- orthorhombic C11H18N8O3 in Pmn2_1, #31: r2SCAN+rVV10 atomic volume 9.0 A^3/atom
- cubic As4Si3 in P-43m, #215, evaluated at temperature T = 300 K: r2SCAN meta-GGA lattice contribution to the thermal conductivity 21 W/m·K, phonon thermal conductivity of the isotopically pure crystal 21 W/m·K, polycrystalline lattice thermal conductivity (100 nm grain size) 11 W/m·K, lattice thermal diffusivity 12 mm²/s, isochoric volumetric heat capacity 1.70 MJ/(m³ K), heat-capacity-weighted phonon–phonon linewidth in per cent of frequency 0.43